tetragonal CoFe₇N₂ (P4/mmm) was studied in PET-OMat-S (machine-learned potential), where its cell volume (Z = 1) equals 108.4 Å³ and its volume per atom equals 10.84 Å³.